DFT results

Task: estimate the r2SCAN with the coupling to phonons result for CsNi₂P₂ in I4/mmm, no. 139.
Answer: electronic heat capacity coefficient γ_el (r2SCAN functional) 7.60 mJ/(mol K²)

Task: estimate the r2SCAN with the coupling to phonons result for La₂Y₂Rh₃ in I2₁3, no. 199.
Answer: electronic heat capacity coefficient γ_el (r2SCAN functional) 15.19 mJ/(mol K²)

Q: What does r2SCAN with the coupling to phonons give for Sc₃Sb₂Se in Immm, no. 71?
A: The electronic heat capacity coefficient γ_el (r2SCAN functional) is 6.20 mJ/(mol K²).

Task: estimate the r2SCAN with the coupling to phonons result for BiSc3Te2 in Immm.
Answer: electronic heat capacity coefficient γ_el (r2SCAN functional) 12.86 mJ/(mol K²)

Task: estimate the r2SCAN with the coupling to phonons result for La₄HgTe₃ in Cmmm, no. 65.
Answer: electronic heat capacity coefficient γ_el (r2SCAN functional) 9.29 mJ/(mol K²)

Task: estimate the r2SCAN with the coupling to phonons result for Ti₄TaN₄ in I4/m, no. 87.
Answer: electronic heat capacity coefficient γ_el (r2SCAN functional) 12.72 mJ/(mol K²)

Q: What does r2SCAN with the coupling to phonons give for NdZn₃Pb in I4mm, no. 107?
A: The electronic heat capacity coefficient γ_el (r2SCAN functional) is 3.90 mJ/(mol K²).

Q: What does r2SCAN with the coupling to phonons give for Hf₅O₂N₅ in C2/m, no. 12?
A: The electronic heat capacity coefficient γ_el (r2SCAN functional) is 2.97 mJ/(mol K²).

Q: What does r2SCAN with the coupling to phonons give for Sc6O5N in P-3m1?
A: The electronic heat capacity coefficient γ_el (r2SCAN functional) is 19.61 mJ/(mol K²).

Q: What does r2SCAN with the coupling to phonons give for CaMo6S8 in R-3?
A: The electronic heat capacity coefficient γ_el (r2SCAN functional) is 68.93 mJ/(mol K²).

Task: estimate the r2SCAN with the coupling to phonons result for HfP in Fm3̄m, no. 225.
Answer: electronic heat capacity coefficient γ_el (r2SCAN functional) 3.47 mJ/(mol K²)

Q: What does r2SCAN with the coupling to phonons give for Sc2AsSe in R-3m?
A: The electronic heat capacity coefficient γ_el (r2SCAN functional) is 5.08 mJ/(mol K²).

Task: estimate the r2SCAN with the coupling to phonons result for Sc5O6 in C2/m.
Answer: electronic heat capacity coefficient γ_el (r2SCAN functional) 14.78 mJ/(mol K²)

Task: estimate the r2SCAN with the coupling to phonons result for ScZr₂N₃ in Immm, no. 71.
Answer: electronic heat capacity coefficient γ_el (r2SCAN functional) 5.33 mJ/(mol K²)

Task: estimate the r2SCAN with the coupling to phonons result for Ti₅In₂C₃ in R3̄m, no. 166.
Answer: electronic heat capacity coefficient γ_el (r2SCAN functional) 7.39 mJ/(mol K²)